First-principles data

tetragonal silver tantalum niobium oxide (Ag2TaNbO6) (space group P4/mmm) by r2SCAN (remark: has imaginary modes; without LO-TO splitting) -> maximum zone-center phonon frequency (no LO-TO splitting) 851 1/cm
cubic silver scandium selenide (AgSc5Se8) (space group F-43m), temp. 300 K by r²SCAN+rVV10 -> κph 2.4 W/(m·K), kL (no isotope scattering) 2.4 W/(m·K), lattice thermal conductivity at a grain size of 100 nm 1.4 W/(m·K), lattice thermal diffusivity 1.5 mm²/s, CV/V 1.56 MJ/(m³ K), heat-capacity-weighted phonon–phonon linewidth in per cent of frequency 1.9
Sr5(BO3)3F (space group Pnma) by r2SCAN -> enthalpy of formation -3.2 eV/atom
HfNi3Zn4 (space group I4/mmm), on the lattice of HfTi3Zn4 by HSE06 -> calculated E_gap 0.0 eV
Sr3V2H2O5 (space group Immm), at 600 K by r2SCAN -> force from third-order IFCs as % of that from second-order IFCs at classical thermal displacements 20, four-phonon percentage of the total scattering rate of heat-carrying phonons 12, Wigner coherence term as a percentage of total κL 11
olivine-type Na2BeF4 by r2SCAN -> hull distance 0.0 meV per atom, cohesive energy Ec 4.60 eV/atom, density 2.53 g/cm3; vs experiment: density 2.47 g/cm³ (orthorhombic, 298 K)
orthorhombic cerium nickel ruthenium boride (CeNiRu2B2) (space group Cmmm) by r2SCAN -> resistivity–mean free path product along the worst axis 24.4 ×10⁻¹⁶ Ω m², transport spin polarization Pt -35 %
tetragonal thallium iron tin telluride (Tl2FeSnTe4) (space group I-42m) by r2SCAN -> maximum atom-resolved spin moment 3.391 μB
Ti2NbCu (space group Fm-3m) by HSE06 -> enthalpy of formation 0.1 eV/atom
monoclinic Ba7B4S13 (space group C2/c) by r²SCAN+rVV10 -> conduction-band effective mass at 6° from the c axis 1.8 m_0, me* (6° from a*) 3.4 m_0, effective electron mass in the b direction 11 m_0
cubic lithium palladium antimonide (Li2PdSb) (space group F-43m) by r2SCAN -> average interband dielectric loss factor ε″ over the 800–2500 nm band 4.7
Mg6SnO8 (space group Fm-3m) by GW (G₀W₀@r²SCAN) -> calculated smallest direct band-gap energy Eg,dir 6.83 eV, spectral weight of the quasiparticle peak at the VBM 0.80, quasi-particle pole strength at the conduction band bottom 0.85, calculated energy gap including spin-orbit interaction 6.83 eV, calculated direct band gap with SOC 6.83 eV
tetragonal W-Ir compound WIr8 (space group I4/mmm) by r2SCAN -> resistivity–mean free path product along the worst axis 9.34 ×10⁻¹⁶ Ω m²
Ba4CaCu3O9 (space group Pm-3n) by r2SCAN (remark: without LO-TO splitting) -> maximum zone-center phonon frequency (no LO-TO splitting) 707 1/cm
orthorhombic Ta-Rh-Cu compound TaRhCu (space group Ama2) by r2SCAN -> CIELAB lightness 75, a* coordinate in CIELAB color space 2, CIE b* -4, metric chroma C*ab 4
cubic vanadium aluminum phosphide (V6AlP) (space group Pm-3) by r2SCAN -> mean-field transition temperature TMF 17 K, ΘCW 17 K, magnon energy bandwidth 79 meV
orthorhombic Sc-Hf-Rh compound Sc5HfRh6 (space group Cmmm) by r2SCAN -> ratio of absorption cross-section to particle volume for a small sphere suspended in water at wavelengths of 400 to 700 nm 21 μm²/μm³, ratio of absorption cross-section to particle volume for a small sphere suspended in water at wavelengths of 700 to 1350 nm 6.6 μm²/μm³
monoclinic La-Pt-Au compound La4Pt2Au5 (space group P2/m) by r2SCAN -> ε2^inter(3 eV) 11, ε2^inter(5 eV) 7.6
tetragonal ruthenium titanium silicide (Ru2TiSi) (space group P4/mmm) by r2SCAN -> plasma frequency ωp 1.48 eV, square root of the mean-square Fermi velocity 5.23 ×10⁵ m/s, ρ0λ product 126 ×10⁻¹⁶ Ω m², ωp,min 1.42 eV, maximum plasma frequency 1.50 eV, best-axis ρλ 125 ×10⁻¹⁶ Ω m²
MnP-type ZrTe (space group Pnma) by PBEsol + spin-orbit coupling -> unscreened plasma energy ħω_pl 2.2 eV, ⟨v_F²⟩^(1/2) 0.31 ×10⁶ m/s, ω_log 14 meV, Allen–Dynes root-mean-square phonon frequency ω2 17 meV, λ⟨ω²⟩ 86 meV², median phonon energy weighted by α²F(ω)/ω 15 meV
rhombohedral MoSTe (space group R3m), +2% isotropic strain within the (0001) plane by LDA (VWN) -> calculated direct band gap 1.240 eV
orthorhombic bismuth indium selenide (BiIn2Se4) (space group Imma), temp. 300 K by r²SCAN+rVV10 (remark: metallic, and in good metals electrons carry most of the heat; the lattice part leaves out scattering by electrons, so may be too high) -> κph 0.74 W/(m·K), kL (no isotope scattering) 0.74 W/(m·K), lattice thermal conductivity at a grain size of 100 nm 0.63 W/(m·K), lattice thermal diffusivity 0.53 mm²/s, CV/V 1.39 MJ/(m³ K), heat-capacity-weighted phonon–phonon linewidth in per cent of frequency 6.7
orthorhombic lanthanum bismuth sulfide (La7BiS5) (space group Cmcm) by r²SCAN+rVV10 -> average volume per atom 28 Å³/atom
MgCd3Te4 (space group I-42m), Cd on Te's site by r²SCAN+rVV10 with HSE06 band edges (remark: further charges may be stable) -> trap level Et − Ev (0/2+) 1.04 eV, trap depth Ec − Et (0/2+) 0.97 eV, trap level Et − Ev (−/0) 1.91 eV, trap depth Ec − Et (−/0) 0.10 eV